First-principles data

- BrMoNdO4 (P-1): r2SCAN meta-GGA splitting of the top two valence bands 0.53 eV